With r²SCAN, we obtain for trigonal Sr3CrTi2O9 (10-10) (#164) (terminated by half a layer of O, with SrTiO beneath) a tensile surface stress τ averaged over in-plane directions of -0.1 N/m.